Ba₃Na₃SbAs₂ (P6̄2m) by r2SCAN+rVV10 -> volume 31 Å³ per atom